Formula; Symmetry; Functional; Result
CsCl-type BaO; -; DFT-r2SCAN; "conventional cell volume 36.56 Å³; number of atoms in the cell 2"
monoclinic Cu2ZrTe3; C2/m, #12; DFT-r2SCAN; "unit cell volume (Z = 4) 610.8 Å³; volume per atom 25.45 Å³"